Simulation summary

MACE-MPA-0+D3(BJ) (machine-learned potential) run on In5Ga3Se8 [P3m1] finished: shear modulus (Hill average) = 16.36 GPa, Young's modulus (Hill average) = 41.78 GPa, elastic constant C11 = 73.62 GPa, elastic constant C12 = 27.40 GPa, elastic constant C13 = 11.23 GPa, elastic constant C33 = 46.56 GPa